{"formula": "S₂SiSr₂Te₂", "sg": "P2₁/m", "xc": "r2SCAN+rVV10", "bandgap pressure coefficient α_P [meV/GPa]": -110, "calculated band gap volume deformation potential [eV]": 4.05, "calculated V(∂E_g^dir/∂V) [eV]": 2.43, "bulk modulus B [GPa]": 36.7}
{"formula": "C₁₈H₁₂Br₂", "sg": "P2₁/c", "xc": "r2SCAN+rVV10", "bandgap pressure coefficient α_P [meV/GPa]": -133, "calculated band gap volume deformation potential [eV]": 1.77, "calculated V(∂E_g^dir/∂V) [eV]": 1.74, "bulk modulus B [GPa]": 13.3}